compound; space group; theory; result
YTe2; Immm; r2SCAN+rVV10; "Te–Te nearest-neighbor distance 2.99 Å; nearest-neighbour Y–Te distance 3.04 Å"
C16H32N8O4PtS4; P-1; r2SCAN+rVV10; "nearest-neighbour N–H distance 1.02 Å; nearest-neighbour H–C distance 1.09 Å; nearest-neighbour C–O distance 1.25 Å; nearest-neighbour N–C distance 1.33 Å; nearest-neighbour C–S distance 1.72 Å; nearest-neighbour Pt–S distance 2.32 Å"
Sc2RhCu; Fm-3m; r²SCAN; "nearest-neighbour Sc–Cu distance 2.79 Å; nearest-neighbour Sc–Rh distance 2.79 Å"
Ba2OBr2; Ibam; r2SCAN+rVV10; "nearest-neighbour Ba–O distance 2.49 Å; nearest-neighbour Ba–Br distance 3.33 Å"
YAgCr2O8; I-4; r²SCAN; "nearest-neighbour Cr–O distance 1.65 Å; nearest-neighbour Y–O distance 2.39 Å; nearest-neighbour Ag–O distance 2.46 Å"
Sr2YPd9; R-3m; r²SCAN; "Pd–Pd nearest-neighbor distance 2.68 Å; nearest-neighbour Y–Pd distance 3.09 Å; nearest-neighbour Sr–Pd distance 3.12 Å"
Y4CoIn; F-43m; r²SCAN; "nearest-neighbour Y–Co distance 2.78 Å; In–In nearest-neighbor distance 3.17 Å; nearest-neighbour Y–In distance 3.23 Å"
ScMn6Ge6; P6/mmm; r²SCAN; "nearest-neighbour Mn–Ge distance 2.50 Å; Ge–Ge nearest-neighbor distance 2.61 Å; nearest-neighbour Sc–Ge distance 2.74 Å"
BaCdGeS4; Fdd2; r2SCAN+rVV10; "nearest-neighbour Ge–S distance 2.20 Å; nearest-neighbour Cd–S distance 2.46 Å; nearest-neighbour Ba–S distance 3.18 Å"
La2CoNi; Amm2; r²SCAN; "nearest-neighbour Co–Ni distance 2.44 Å; nearest-neighbour La–Ni distance 2.92 Å; nearest-neighbour La–Co distance 2.98 Å"
Y2Co2GeSiC; Cm; r²SCAN; "nearest-neighbour Co–C distance 1.76 Å; nearest-neighbour Co–Si distance 2.29 Å; nearest-neighbour Co–Ge distance 2.36 Å; nearest-neighbour Y–C distance 2.57 Å"
SrCaZn; I4mm; r²SCAN; "nearest-neighbour Ca–Zn distance 3.17 Å; nearest-neighbour Sr–Zn distance 3.36 Å"
NaBiMn2Cl8; P2/m; r2SCAN+U+rVV10; "nearest-neighbour Mn–Cl distance 2.49 Å; nearest-neighbour Bi–Cl distance 2.70 Å; nearest-neighbour Na–Cl distance 2.71 Å"
Na3PuO4; Cmmm; r2SCAN+U; "nearest-neighbour Pu–O distance 1.97 Å; nearest-neighbour Na–O distance 2.33 Å"
AuInGeS3; Cmcm; r²SCAN; "nearest-neighbour Au–S distance 2.34 Å; nearest-neighbour Ge–S distance 2.51 Å; nearest-neighbour In–S distance 2.61 Å"
Y3Mg3Ir2Pt; P-62m; r²SCAN; "nearest-neighbour Mg–Pt distance 2.70 Å; nearest-neighbour Mg–Ir distance 2.80 Å; nearest-neighbour Y–Ir distance 2.98 Å"